rMS-RPBEl run on In₃PBi₂ (space group P3m1) finished: mean atomic volume = 35 Å3/atom
r²SCANh run on BiGa₇Al₂₄N₃₂ (space group Cm) finished: mean atomic volume = 11 Å3/atom
r²SCAN+U run on Y₇Cu₁₆NiO₃₂ (space group P1) finished: mean atomic volume = 11 Å3/atom
PET-OMat-S+D3(BJ) (machine-learned potential) run on BeZn2SSe2 (space group Imm2) finished: mean atomic volume = 20 Å3/atom
r²SCANh run on FrInTe2 (space group P63/mmc) finished: mean atomic volume = 38 Å3/atom
r²SCAN+rVV10 run on GaTiAsO6 (space group P321) finished: mean atomic volume = 10 Å3/atom
SG4 run on Na₆AsPS₈ (space group Pm), uniaxially strained by +2% along [001] finished: mean atomic volume = 27 Å3/atom
HSE06+D3 run on GeAsS₃F (space group C2/m) finished: mean atomic volume = 22 Å3/atom